Ni6PtB3 (space group P21/m, No. 11) by r²SCAN -> bare intraband plasma frequency ħω_p 3.33 eV, lowest unscreened intraband plasma energy over electric-field directions 2.99 eV, lowest bulk plasmon energy 18.86 eV, LSPR quality factor −ε′/ε″ (λ = 633 nm) 0.23, percentage of solar radiation absorbed by an opaque slab 39 %, fraction of daylight transmitted by a 10-nm-thick film 25 %
LaVO3 (space group Imma, No. 74) by r2SCAN+U -> Bader volume averaged over La sites 17.5 Å^3, Bader volume averaged over V sites 7.5 Å^3, Bader volume averaged over O sites 11.8 Å^3
clinopyroxene NaGe2VO6 by r2SCAN+U -> magnetic moment 0.00 μB per atom
VCo6Ga (space group P4/mmm) by r²SCAN -> σ_abs/V for a small spherical nanoparticle in water at λ = 400–700 nm 12 μm²/μm³, σ_abs/V for a small spherical nanoparticle in water at λ = 700–1350 nm 3.2 μm²/μm³
Ga2SnF8 (space group P-3m1, No. 164) by r²SCAN -> electron band mass 1.00 mₑ
Ba2SrRhO6 (space group C2/m, No. 12), (001)-oriented surface, terminated by a half layer of Sr over O, from the bulk band edges by r²SCAN -> surface electron affinity χ 2.32 eV
BaPtAs2 (space group Cm) by HSE -> calculated SOC-corrected band gap 0.00 eV
AgVP2Se6 (space group P1, No. 1) by HSE -> calculated Eg (direct) 1.57 eV
RhSF (space group P3m1, No. 156), Cl-on-S substitution by r2SCAN+rVV10 with HSE06 band edges -> number of unpaired electrons (q = +1) 0.00, number of unpaired electrons (q = 0) 1, number of unpaired electrons (q = -1) 2
Ba2MgSe2F2 (space group P-4m2, No. 115), constrained to the Ba2CdSe2F2 lattice by HSE12 -> calculated lowest direct band-gap energy E_dir 3.839 eV
Na7BiO6 (space group R3, No. 146) by r²SCAN -> theoretical density 4.057 g/cm³, avg. NN distance rNN 2.215 Å, unit-cell parameter a 6.517 Å, lattice parameter c 15.56 Å, Bi-site bond length averaged over the 6 nearest neighbours 2.160 Å
Pnma bismuth sulfide (100)/Pnma praseodymium scandate (100) heterojunction by r2SCAN+rVV10 with HSE06 band edges (remark: 4f levels left out) -> valence-band edge of Bi2S3 above that of PrScO3 1.42 eV
CdAt2 (space group R-3m, No. 166) by r2SCAN+D3(BJ) -> min. optical phonon freq. at Γ (imag. as negative) 38.35 1/cm
YMg2Cu4 (space group I4/mmm, No. 139) by r²SCAN -> EFG Vzz (Y) -1.01 ×10²¹ V/m², asymmetry parameter of the electric field gradient at Y 0.00, EFG Vzz (Mg) 0.23 ×10²¹ V/m², asymmetry parameter of the electric field gradient at Mg 0.00, absolute value of the nuclear quadrupole coupling constant of magnesium 1.11 MHz, Mg NQR frequency ν_NQR (highest line) 0.332 MHz
stannite Cu2CdSnS4 by r²SCAN -> average volume per atom 21.2 Å³/atom
C3H14FInN2O6P2 (space group P-1) by r2SCAN+rVV10 -> Bader volume averaged over F sites 15.0 Å^3
Mg2Co3Ga5 (space group C2/c, No. 15) by r²SCAN -> first-neighbor distance r(Co–Ga) 2.32 Å, first-neighbor distance r(Mg–Co) 2.62 Å
Hf2RhCu3 (space group P4mm), at 4 GPa by r²SCAN -> min. optical phonon freq. at Γ (imag. as negative) 79.12 1/cm
Mg2Be9Si2 (space group I4/mcm, No. 140) by r²SCAN -> calculated energy gap 0.00 eV
LiTl2NbS4 (space group Fddd) by r2SCAN+rVV10 -> EFG Vzz (Nb) -0.83 ×10²¹ V/m², asymmetry parameter of the electric field gradient at Nb 0.66, absolute value of the nuclear quadrupole coupling constant of niobium 6.39 MHz, Nb NQR frequency ν_NQR (highest line) 1.03 MHz, EFG Vzz (S) -2.38 ×10²¹ V/m², asymmetry parameter of the electric field gradient at S 0.80
baddeleyite (ZrO2), Ca-on-Zr substitution adjacent to a F-on-O substitution by HSE (remark: the host may rearrange around Ca_Zr–F_O(+1); the host may rearrange around Ca_Zr(0)) -> association energy (Ca_Zr (q = 0) + F_O (q = +1) ⇌ (Ca_Zr–F_O) (q = +1), energy cost of separating the pair) 0.59 eV
ilmenite NiTiO3, (11-20)-oriented surface, 5.0 Å thick layer by HSE (remark: not the ground state) -> specific surface energy 1.36 J m⁻²
Rh3H8 (space group Pm-3m, No. 221) by r²SCAN -> colour parameter L* 76, color coordinate a* 0.00, yellowness (b*) 7, C*ab 7
ZrPt6Al (space group P4/mmm, No. 123) by r²SCAN -> B0 243 GPa